Computed values

compound & symmetry & system & theory & remark & result & measured \\
\hline
CaScCuSe3 & P21/m & - & DFT (r2SCAN) & doubtful & electron band mass 0.53 m_0 & - \\
2H-AlAgO$_{2}$ & - & 600 K & DFT (r2SCAN) & - & median phonon MFP for thermal transport 16 nm; median speed of heat-carrying phonons 5.1 km/s; median relaxation time of heat-carrying phonons 3.2 ps & - \\
Ga$_{3}$AlAs$_{2}$Sb$_{2}$ & C2 & - & DFT (r2SCAN) & - & heat of formation -0.35 eV atom⁻¹ & - \\
Er$_{3}$SmS$_{6}$ & P2$_{1}$/m & 600 K & DFT (r2SCAN) & - & a-axis lattice thermal conductivity of a single 100 nm grain 1.0 W m⁻¹ K⁻¹; κ$_{L}$ ∥ b (within one 100 nm grain) 1.8 W m⁻¹ K⁻¹; c-axis κ$_{ph}$ within one 100 nm crystallite 1.3 W m⁻¹ K⁻¹ & - \\
Pd$_{3}$NiTiZrHfAs$_{4}$ & Pm & - & DFT (r2SCAN) & - & Hf 5d PDOS at E$_{F}$ (states/eV/Hf atom) 0.14; Zr 4d PDOS at E$_{F}$ (states/eV/Zr atom) 0.14; Ti 3d PDOS at E$_{F}$ (states/eV/Ti atom) 0.25; Ni 3d PDOS at E$_{F}$ (states/eV/Ni atom) 0.12; Pd 4d PDOS at E$_{F}$ (states/eV/Pd atom) 0.062; As 4s PDOS at E$_{F}$ (states/eV/As atom) 0.003 & - \\
Ba2InAsTe5 & Cmc21 & - & r2SCAN+rVV10 & - & hole effective mass along the c axis 0.38 m_0; a-axis hole effective mass 0.42 m_0 & - \\
Bi2Mg10Te7 & Imm2 & (010) surface & r2SCAN+rVV10 & - & surface ionisation energy 5.21 eV & - \\
UAgYS$_{4}$ & Imma & - & r2SCAN+rVV10 & - & total magnetic moment per atom 0.29 μB/atom & - \\
Ga$_{4}$Cu$_{9}$Sr & I4/mcm & - & DFT (r2SCAN) & - & electric field gradient V$_{zz}$ at Ga -4.31 ×10²¹ V/m²; asymmetry parameter η of the Ga EFG tensor 0.11; Ga NQCC (absolute value) 17.8 MHz; maximum gallium nuclear quadrupole resonance (NQR) frequency 8.93 MHz & - \\
MnK$_{2}$PO$_{3}$F$_{4}$ & P2$_{1}$/c & - & r2SCAN+U & - & total magnetic moment per atom 0.00 μB/atom & - \\
chalcopyrite SnCdP$_{2}$(101) slab & - & half a plane of P termination above Cd, P and Sn, from the bulk band edges & hybrid DFT (HSE06) & - & surface electron affinity χ 3.85 eV & SnCdP2 (chalcopyrite, I-42d): surface electron affinity 4.41 eV \\
ZnCo$_{2}$FeC & C2/m & - & DFT (r2SCAN) & - & d$_{NN}$(Co–C) 1.89 Å; d$_{NN}$(Fe–C) 1.90 Å; d$_{NN}$(Co–Zn) 2.62 Å & - \\
SrTiTeO6 & P312 & holes & HSE06 + spin-orbit coupling & The holes are so heavy that they may hop rather than move in bands, which the calculation assumes & thermopower S with 1e+18 carriers/cm³ at 300 K 784 uV/K; thermopower S with 1e+19 carriers/cm³ at 300 K 586 uV/K; thermopower S with 1e+20 carriers/cm³ at 300 K 387 uV/K; thermopower S with 1e+21 carriers/cm³ at 300 K 186 uV/K & - \\
NpK$_{3}$O$_{2}$F$_{5}$ & I4$_{1}$/amd & - & DFT (r2SCAN) & - & energy above hull (E$_{hull}$) 0.0 meV per atom; cohesive energy (E$_{coh}$) 4.74 eV atom⁻¹; density 4.21 g/cc; formation energy with SOC -3.212 eV atom⁻¹ & - \\
fayalite (Fe$_{2}$SiO$_{4}$) & - & - & r2SCAN+U & - & electron effective mass for density of states calculations 1.6 m_0; effective conduction band density of states (300 K) 5e+19 per cm³; separation between the lowest conduction band and the next one of the same spin 0.20 eV; valence-band hole effective mass 33 m_0; hole density-of-states effective mass 16 m_0; N$_{V}$ (300 K) 1.6e+21 per cm³ & - \\
GaNi$_{2}$ & I4/mcm & at 8 GPa & CHGNet 0.3.0 (machine-learned potential) & - & frequency of the lowest Γ-point optical mode (negative values denote imaginary frequencies) -98.89 cm⁻¹ & - \\